## Ag2NiBr6 [P21/c]
r²SCAN+U+rVV10 results
formation energy from the elements: -0.38 eV/atom

## Li2SnBr6 [R-3]
r²SCAN+rVV10 results
formation energy from the elements: -1.21 eV/atom

## CuLiGeF6 [P-31c]
r²SCAN results
formation energy from the elements: -2.44 eV/atom

## Ti6SiC2 [P-6]
r²SCAN+rVV10 results
remark: doubtful: it includes the strain energy of another functional's geometry
formation energy from the elements: -0.59 eV/atom